1. Ba₂MnTcO₆ [P6₃mc]: r2SCAN meta-GGA conventional cell volume (20 atoms) 266.4 Å³, volume per atom 13.32 Å³
2. HfZr₃N₄ [P4/mmm]: DFT (PBE) unit cell volume 96.10 Å³, number of formula units Z 1
3. orthorhombic perovskite samarium scandium oxide: PBE0 unit cell volume (20 atoms) 252.8 Å³
4. TlCu₂InTe₄ [I4̄]: r2SCAN meta-GGA cell volume 494.4 Å³, number of atoms in the cell 16
5. Li₂TlAsS₄ [I4̄2m]: DFT-LDA volume of the conventional unit cell (Z = 2) 330.3 Å³
6. Y₂Ni₃TlGe₄ [P4̄m2]: r2SCAN meta-GGA conventional cell volume (Z = 1) 173.9 Å³, volume per atom 17.39 Å³
7. CsFe₂TeSe₂ [Cmcm]: r2SCANh volume of the conventional unit cell 747.8 Å³, number of formula units Z 4
8. MgZnO₂ [Pmn2₁]: rigid-ion Morse (force field) unit cell volume 98.97 Å³, number of formula units Z 2
9. marcasite-type ruthenium diantimonide: DFT-LDA unit-cell volume 126.4 Å³, number of atoms in the cell 6
10. Sc₃Y₂GaN₆ [P3m1]: HISS cell volume V 170.6 Å³, number of formula units Z 1
11. Mn5CuAl6 [Cmmm]: r2SCAN meta-GGA volume of the conventional unit cell 330.0 Å³, number of atoms in the cell 24, volume per atom 13.75 Å³
12. NaBaBO₃ [C2/m]: DFT (PBEsol) cell volume V 322.0 Å³, number of atoms in the cell 24, volume per atom 13.42 Å³